Computed values

Q: What does r2SCAN give for K₃Na₆As₂P in Immm?
A: The unit-cell volume (Z = 2) is 579.1 Å³.

Task: estimate the r2SCAN+rVV10 result for Mn3Sn in Pm-3n (remark: not the ground state).
Answer: unit-cell volume (8 atoms) 133.0 Å³ and volume per atom 16.62 Å³

Task: estimate the PBEsol result for SrLaAgAl in F4̄3m.
Answer: unit-cell volume (Z = 4) 443.0 Å³

Task: estimate the r2SCAN result for SrEuMgWO₆ in F4̄3m.
Answer: unit-cell volume (40 atoms) 492.4 Å³

Task: estimate the PBE result for In in C2/m.
Answer: unit-cell volume (2 atoms) 55.61 Å³

Q: What does r2SCAN give for Y2AlH2 in I4/mmm?
A: The unit-cell volume (Z = 2) is 166.3 Å³.

Task: estimate the MS1 result for Sc₂BiS in C2/m.
Answer: unit-cell volume 176.3 Å³ and number of atoms in the cell 8

Task: estimate the MACE-MPA-0 (machine-learned potential) result for Ga4Al4N4AsP3 in R3m.
Answer: unit-cell volume (hexagonal axes) 773.0 Å³, number of formula units Z 3 and volume per atom 16.10 Å³